DFT results

compound; symmetry; functional; result
Cs2CeBr6; P-3m1; HSE06 hybrid DFT; "unit cell volume 359.7 Å³; number of atoms in the cell 9; volume per atom 39.97 Å³"
S₃Se₂Zn₅; R3̄m; PET-MAD-S 1.6 (machine-learned potential); "cell volume (hexagonal axes, 30 atoms) 515.4 Å³; volume per atom 17.18 Å³"
half-Heusler PdSnTi; -; HSE06 hybrid DFT; conventional cell volume (12 atoms) 231.9 Å³
S₂SeSn₂Te; P3m1; PBE+D3(BJ); "cell volume 151.3 Å³; number of formula units Z 1"